[DFT (r2SCAN)] CaRuSb2Te6 (Pmc2_1): magnetic moment = 0.00 μB/formula unit
[hybrid DFT (HSE06)] 9R-BaSiO3: net moment per formula unit = 0.00 μB
[DFT (r2SCAN)] SrMg3Te4 (P3m1): magnetic moment = 0.00 μB per formula unit
[DFT (r2SCAN)] LaSc3Ag2 (P4/mmm): magnetic moment = 0.00 μB/formula unit
[DFT (r2SCAN)] SrLaCuGaO5 (Cm): total spin moment = 0.00 μB per formula unit
[DFT (r2SCAN)] LiZrSn (P4/nmm): magnetic moment = 0.00 μB/formula unit
[DFT (r2SCAN)] YIrGa2 (P6_3/mmc): net magnetic moment per formula unit = 0.00 μB
[DFT (PBE)] Mn2FeGe (Ama2) (remark: another spin order may be lower): total magnetic moment = 4.95 μB per formula unit